DFT results

With r2SCAN+rVV10, we obtain for CaAu<sub>2</sub>Sb<sub>2</sub> (calcium gold antimonide) (P2<sub>1</sub>/m) a Drude plasma energy ħΩ_p of 2.98 eV, a √⟨v_F²⟩ of 6.92 ×10⁵ m/s, an interconnect figure of merit ρλ of 41.1 ×10⁻¹⁶ Ω m², a lowest plasma frequency ω<sub>p</sub> of 1.66 eV, a maximum plasma frequency of 3.97 eV and a ρ × λ (best axis) of 24.6 ×10⁻¹⁶ Ω m².

Calculations on the La-Ni-Zn compound LaNiZn<sub>11</sub> (C2/m) with r²SCAN yield a Drude plasma energy ħΩ_p of 4.58 eV, a √⟨v_F²⟩ of 5.94 ×10⁵ m/s, an interconnect figure of merit ρλ of 15.3 ×10⁻¹⁶ Ω m², a lowest plasma frequency ω<sub>p</sub> of 4.04 eV, a maximum plasma frequency of 5.28 eV and a ρ × λ (best axis) of 12.9 ×10⁻¹⁶ Ω m².

Calculations on the Zr-Ni-Cu compound Zr<sub>4</sub>NiCu (Cmmm) with r²SCAN yield a Drude plasma energy ħΩ_p of 3.30 eV, a √⟨v_F²⟩ of 3.78 ×10⁵ m/s, an interconnect figure of merit ρλ of 18.4 ×10⁻¹⁶ Ω m², a lowest plasma frequency ω<sub>p</sub> of 3.18 eV, a maximum plasma frequency of 3.40 eV and a ρ × λ (best axis) of 17.6 ×10⁻¹⁶ Ω m².

Calculations on Li3PuTi2Se6 (C2/m) with r²SCAN yield a Drude plasma energy ħΩ_p of 1.10 eV, a √⟨v_F²⟩ of 2.48 ×10⁵ m/s, an interconnect figure of merit ρλ of 106 ×10⁻¹⁶ Ω m², a lowest plasma frequency ω<sub>p</sub> of 0.40 eV, a maximum plasma frequency of 1.62 eV and a ρ × λ (best axis) of 49.6 ×10⁻¹⁶ Ω m².

Calculations on Co<sub>2</sub>CaBP (I4mm) with r²SCAN yield a Drude plasma energy ħΩ_p of 3.45 eV, a √⟨v_F²⟩ of 4.47 ×10⁵ m/s, an interconnect figure of merit ρλ of 18.9 ×10⁻¹⁶ Ω m², a lowest plasma frequency ω<sub>p</sub> of 3.18 eV, a maximum plasma frequency of 3.94 eV and a ρ × λ (best axis) of 16.9 ×10⁻¹⁶ Ω m².

Calculations on the Y-Ru-Pt compound Y<sub>4</sub>RuPt (C2/c) with r²SCAN yield a Drude plasma energy ħΩ_p of 2.06 eV, a √⟨v_F²⟩ of 2.09 ×10⁵ m/s, an interconnect figure of merit ρλ of 27.0 ×10⁻¹⁶ Ω m², a lowest plasma frequency ω<sub>p</sub> of 1.59 eV, a maximum plasma frequency of 2.53 eV and a ρ × λ (best axis) of 18.9 ×10⁻¹⁶ Ω m².

With r²SCAN, we obtain for Ra2Eu(BO3)2 (C2/m) a Drude plasma energy ħΩ_p of 0.34 eV, a √⟨v_F²⟩ of 1.50 ×10⁵ m/s, a lowest plasma frequency ω<sub>p</sub> of 0.30 eV, a maximum plasma frequency of 0.38 eV and a current spin polarisation P of 96 %.

With r²SCAN, we obtain for the Y-Mg-Pd-Ag compound Y<sub>3</sub>Mg<sub>3</sub>PdAg<sub>2</sub> (P-62m) a Drude plasma energy ħΩ_p of 3.70 eV, a √⟨v_F²⟩ of 3.56 ×10⁵ m/s, an interconnect figure of merit ρλ of 14.9 ×10⁻¹⁶ Ω m², a lowest plasma frequency ω<sub>p</sub> of 3.00 eV, a maximum plasma frequency of 4.79 eV and a ρ × λ (best axis) of 8.59 ×10⁻¹⁶ Ω m².

Calculations on Sr6Nb7O21 (R-3) with r²SCAN yield a Drude plasma energy ħΩ_p of 3.73 eV, a √⟨v_F²⟩ of 5.72 ×10⁵ m/s, an interconnect figure of merit ρλ of 20.7 ×10⁻¹⁶ Ω m², a lowest plasma frequency ω<sub>p</sub> of 3.68 eV, a maximum plasma frequency of 3.76 eV and a ρ × λ (best axis) of 20.2 ×10⁻¹⁶ Ω m².

With r²SCAN, we obtain for Pt<sub>2</sub>Ge (platinum germanide) (P4/nmm) a Drude plasma energy ħΩ_p of 3.33 eV, a √⟨v_F²⟩ of 6.48 ×10⁵ m/s, an interconnect figure of merit ρλ of 31.2 ×10⁻¹⁶ Ω m², a lowest plasma frequency ω<sub>p</sub> of 2.66 eV, a maximum plasma frequency of 3.62 eV and a ρ × λ (best axis) of 26.1 ×10⁻¹⁶ Ω m².

With r²SCAN, we obtain for FeCoB (iron cobalt boride) (Pmma) a Drude plasma energy ħΩ_p of 3.41 eV, a √⟨v_F²⟩ of 2.95 ×10⁵ m/s, an interconnect figure of merit ρλ of 15.7 ×10⁻¹⁶ Ω m², a lowest plasma frequency ω<sub>p</sub> of 2.89 eV, a maximum plasma frequency of 4.00 eV and a ρ × λ (best axis) of 10.7 ×10⁻¹⁶ Ω m².

Calculations on Sc4Zn3Ga (R-3m) with r²SCAN yield a Drude plasma energy ħΩ_p of 3.62 eV, a √⟨v_F²⟩ of 3.53 ×10⁵ m/s, an interconnect figure of merit ρλ of 14.8 ×10⁻¹⁶ Ω m², a lowest plasma frequency ω<sub>p</sub> of 3.61 eV, a maximum plasma frequency of 3.65 eV and a ρ × λ (best axis) of 14.7 ×10⁻¹⁶ Ω m².

With r²SCAN, we obtain for the Ti-Ni compound Ti<sub>13</sub>Ni<sub>2</sub> (P-1) a Drude plasma energy ħΩ_p of 1.74 eV, a √⟨v_F²⟩ of 1.36 ×10⁵ m/s, an interconnect figure of merit ρλ of 24.0 ×10⁻¹⁶ Ω m², a lowest plasma frequency ω<sub>p</sub> of 1.61 eV, a maximum plasma frequency of 1.92 eV and a ρ × λ (best axis) of 20.1 ×10⁻¹⁶ Ω m².

Calculations on the Ti-Rh-Cu compound Ti<sub>4</sub>Rh<sub>3</sub>Cu<sub>4</sub> (Immm) with r²SCAN yield a Drude plasma energy ħΩ_p of 3.12 eV, a √⟨v_F²⟩ of 2.95 ×10⁵ m/s, an interconnect figure of merit ρλ of 16.3 ×10⁻¹⁶ Ω m², a lowest plasma frequency ω<sub>p</sub> of 1.58 eV, a maximum plasma frequency of 4.18 eV and a ρ × λ (best axis) of 9.55 ×10⁻¹⁶ Ω m².

With r²SCAN, we obtain for the Ta-Nb-V compound Ta<sub>2</sub>NbV (P4/mmm) a Drude plasma energy ħΩ_p of 5.27 eV, a √⟨v_F²⟩ of 3.85 ×10⁵ m/s, an interconnect figure of merit ρλ of 7.45 ×10⁻¹⁶ Ω m², a lowest plasma frequency ω<sub>p</sub> of 4.52 eV, a maximum plasma frequency of 5.61 eV and a ρ × λ (best axis) of 6.60 ×10⁻¹⁶ Ω m².

With r²SCAN, we obtain for the Sr-Pt-Ag compound Sr<sub>2</sub>PtAg (Amm2) a Drude plasma energy ħΩ_p of 3.93 eV, a √⟨v_F²⟩ of 6.30 ×10⁵ m/s, an interconnect figure of merit ρλ of 21.5 ×10⁻¹⁶ Ω m², a lowest plasma frequency ω<sub>p</sub> of 3.16 eV, a maximum plasma frequency of 4.66 eV and a ρ × λ (best axis) of 16.2 ×10⁻¹⁶ Ω m².